Simulation summary

[r²SCAN] Ca2InNb3O10 [P21/m, no. 11]: magnetic moment = 0.00 μB/formula unit
[r²SCAN] Ga3Sc4Si [Pmm2, no. 25]: total magnetic moment = 0.53 μB/formula unit
[GGA-PBE] Heusler Ag2InTm (remark: 4f moments left out): total magnetic moment per formula unit = 0.00 μB
[r2SCAN+rVV10] Cl3RbSr [I4/mcm, no. 140]: net magnetic moment = 0.00 μB per formula unit
[r²SCAN] K2Pt4Si [I-4m2, no. 119]: total spin moment = 0.00 μB/formula unit
[r2SCAN+rVV10] La3NpRb3Se8 [R-3m, no. 166]: magnetic moment = 0.00 μB per formula unit
[r2SCAN+U] F8Mn3 [C2, no. 5]: magnetic moment per formula unit = 13.00 μB
[r²SCAN] Co5Ir2Pt3 [P3m1, no. 156] (remark: another spin order may be lower): magnetic moment = 11.78 μB/formula unit
[r2SCAN+rVV10] Cl2Tl [I-42m, no. 121]: magnetic moment per formula unit = 0.00 μB
[r²SCAN] Si2TaZr2 [Immm, no. 71]: total magnetic moment = 0.00 μB per formula unit
[r2SCAN+rVV10] Hg6Se8Si [P-42m, no. 111]: total spin moment = 0.00 μB/formula unit
[r²SCAN] Ca2YMn3O8 [P4/mmm] (remark: another spin order may be lower): total magnetic moment per formula unit = 12.00 μB
[r²SCAN] BiKNa2 [Fm-3m, no. 225]: magnetic moment = 0.00 μB per formula unit
[r²SCAN] GaSbTi4 [P4/mcc, no. 124]: net magnetic moment = 0.00 μB per formula unit
[r2SCAN+rVV10] Na3NbO5Sr [C2/m, no. 12]: total magnetic moment = 0.00 μB/formula unit
[r2SCAN+U] CuF6NaNi [P312, no. 149] (remark: the magnetic order is undecided): magnetic moment = 4.00 μB per formula unit